Formula	Symmetry	Functional	Result
As3Ga3In2P2	R3m	DFT-PBEsol	unit cell volume (hexagonal axes) 712.6 Å³; number of formula units Z 3
AgAlCd2Te4	I-42m	DFT-PBEsol	unit cell volume (16 atoms) 512.1 Å³
AuRhZr	I4mm	DFT (LDA)	unit cell volume (6 atoms) 100.9 Å³; volume per atom 16.82 Å³
Cd2MgSSe2	P-3m1	PET-OMAD-S (machine-learned potential)	volume of the unit cell (6 atoms) 124.8 Å³
titanium	Im-3m	DFT-PBE	unit-cell volume 34.49 Å³; number of atoms in the cell 2
Al5AsP3Sb	R3m	hybrid DFT (HSE06)	unit cell volume (hexagonal axes) 677.8 Å³; number of formula units Z 3; volume per atom 22.59 Å³
BTe	Fmm2	DFT (LDA)	unit cell volume (16 atoms) 326.2 Å³; volume per atom 20.39 Å³
Al6AsSb5	Cm	DFT (r2SCAN)	cell volume V (Z = 2) 680.7 Å³; volume per atom 28.36 Å³
In2AsP	Cm	AM05	unit cell volume (16 atoms) 437.8 Å³
Fe5Ir	C2/m	MACE-MPA-0 (machine-learned potential)	unit cell volume (Z = 2) 150.2 Å³
MnTa35N18	Cm	DFT (r2SCAN)	volume of the conventional unit cell (Z = 2) 1431 Å³
Gd5Si3	P6_3/mcm	r2SCAN+rVV10	cell volume 404.0 Å³; number of formula units Z 2